Computed values

| crystal | symmetry | case | theory | remark | result |
|---|---|---|---|---|---|
| MnPd4Te | C2/m, no. 12 | - | r2SCAN | - | volume 16.1 Å^3/atom |
| interface between NiSb2 and 6H-SiC(000-1) | - | - | r2SCAN with HSE06 band edges | this method failed its lab check | n-type barrier height 1.02 eV; p-type barrier height 1.89 eV |
| Rh2CuZn | C2/m | - | r2SCAN | - | spectral extent of optical hyperbolicity 0.00 eV; average interband dielectric loss factor ε″ over the 800–2500 nm band 48 |
| VRu3 | Pm-3m, no. 221 | - | HSE06 | - | bulk modulus K 322 GPa |
| Bi6IrO12 | R-3, no. 148 | - | r2SCAN | - | theoretical density 9.44 g/cm³; energy relative to competing phases 17 meV atom⁻¹; cohesive energy Ec 4.07 eV/atom |
| Sr2B2S5 | P1, no. 1 | - | r2SCAN+rVV10 | - | mean Bader basin volume V_Bader of Sr 19.9 Å³; mean Bader basin volume V_Bader of B 4.7 Å³; mean Bader basin volume V_Bader of S 34.0 Å³ |
| SrPtSbO6 | P312 | at 600 K | r2SCAN | metallic, and in good metals electrons carry most of the heat; the lattice part leaves out scattering by electrons, so may be too high | phonon thermal conductivity (κph) 2.7 W/(m K); κL (isotopically pure) 2.7 W/(m K); lattice contribution to the thermal conductivity with 100 nm grains 2.2 W/(m K); lattice thermal diffusivity (D_lat) 1.0 mm²/s; CV 2.67 MJ/(m³ K); anharmonic phonon linewidth as a percentage of phonon frequency (weighted by heat capacity) 3.2 |
| Mg4PdAg3 | P4/mmm, no. 123 | - | r2SCAN | - | ε′(633 nm) -13; ε″(633 nm) 11 |
| BaMg11Pd | C2/m, no. 12 | - | r2SCAN | metallic, and in good metals electrons carry most of the heat | B/G 2.11; compressional wave velocity 4.81 km/s; transverse acoustic velocity 2.59 km/s; Debye velocity 2.89 km/s; characteristic Debye temperature Θ 299 K; theoretical minimum κL 0.67 W/(m K) |
| MnTi4S8 | P-3m1, no. 164 | - | r2SCAN + SOC | - | magnetocrystalline anisotropy constant -0.22 MJ/m³; MAE -0.33 meV per magnetic atom; magnetization due to electron spin 0.15 T |
| LiCu3Hf2O6 | P6_3/mcm, no. 193 | - | r2SCAN+U | - | theoretical density 7.02 g/cm³; energy relative to competing phases 47 meV atom⁻¹ |
| Sn(100) coating on NaF(001) (rock salt type) | - | - | r2SCAN+rVV10 with HSE06 band edges | - | n-type barrier height 4.10 eV |
| rock-salt SnSe | Fm-3m, no. 225 | n-type carriers | HSE06 + SOC | - | Seebeck coefficient at 300 K and a carrier concentration of 1e+18 cm⁻³ -300 μV K⁻¹; Seebeck coefficient at 300 K and a carrier concentration of 1e+19 cm⁻³ -259 μV K⁻¹; Seebeck coefficient at 300 K and a carrier concentration of 1e+20 cm⁻³ -87 μV K⁻¹; Seebeck coefficient at 300 K and a carrier concentration of 1e+21 cm⁻³ -25 μV K⁻¹ |
| Ag2Cr2SnS6 | C2/m, no. 12 | temp. 600 K | r2SCAN | - | phonon thermal conductivity (κph) 2.5 W/(m K); κL (isotopically pure) 2.5 W/(m K); lattice contribution to the thermal conductivity with 100 nm grains 1.9 W/(m K); lattice thermal diffusivity (D_lat) 1.4 mm²/s; CV 1.80 MJ/(m³ K); anharmonic phonon linewidth as a percentage of phonon frequency (weighted by heat capacity) 6.7 |
| C10H10Br2N2 | P-1 | at 1 GPa | EV93 | - | hole conductivity effective mass (directional harmonic mean) 3.503 m₀ |
| Ta3MoMn2 | P4/mmm, no. 123 | - | r2SCAN | - | mean atoms-in-molecules (AIM) charge on Ta 0.68 e; mean atoms-in-molecules (AIM) charge on Mo -0.62 e; mean atoms-in-molecules (AIM) charge on Mn -0.71 e |